First-principles data

* Pd2IrTe6 [C2/m]: r²SCAN+rVV10 density of states at the Fermi level 0.40 per eV per atom
* NiOsO4 [Cmmm]: PBEsol+DMFT at 600 K, paramagnetic DMFT mass enhancement 1/Z 4.15, Sommerfeld coefficient γ per formula unit from DMFT 20.9 mJ/(mol K²), largest equal-time local moment along one axis in DMFT 1.67 Bohr magnetons, largest long-lived local moment along one axis in paramagnetic DMFT 1.35 Bohr magnetons, DMFT bandgap E_g in the PM phase 0.0 eV
* 4H-carborundum, Co_i diffusion, q = +1, unpaired electrons: 2: r2SCAN (remark: this method missed its lab check) activation energy for migration in the (0 0 1) plane 1.98 eV
* Ru2Zn6Ge [C2/m]: r2SCAN electron occupation of the 4d subshell per ruthenium atom 7.9, occupied Ru 4d band centre relative to E_F -2.35 eV, electron occupation of the 3d subshell per zinc atom 10, occupied Zn 3d band centre relative to E_F -7.78 eV, electron occupation of the 4s subshell per germanium atom 1.5, occupied Ge 4s band centre relative to E_F -9.79 eV
* Ag3BiCd2O6 [C2/m], Ag on Cd's site: r²SCAN with HSE06 band edges zero-phonon line for hole capture in charge state 0 0.59 eV, lattice relaxation energy for hole capture by the 0 charge state 0.22 eV, average phonon energy for hole capture in charge state 0 31 meV, classical barrier height E_b for nonradiative h⁺ capture at q = 0 0.15 eV, photoluminescence peak energy for radiative recombination of a valence-band hole with the defect in charge state 0 0.37 eV, spectral width of the emission at T = 300 K (h⁺ capture, initial q = 0) 0.27 eV
* CaMgS2 [P4/mmm], +3.6% biaxial strain in the (001) plane: HSE06 theoretical minimum direct energy gap 2.964 eV, E(ε) − E(0) 22.21 meV atom⁻¹, avg. in-plane stress (+ = tension) 4.395 GPa
* CaFe2HfO6 [R3]: PBEsol (remark: not the ground state) density of electronic states g(E) within roughly 0.4 eV on either side of the Fermi level 0.485 states/eV per atom, spin polarisation of the electronic states near the Fermi level -91.38 %, maximum local spin moment 3.456 Bohr magnetons
* disilver selenide [P4/nmm]: r²SCAN+rVV10 average Bader charge of Ag 0.25 e, average Bader charge of Se -0.50 e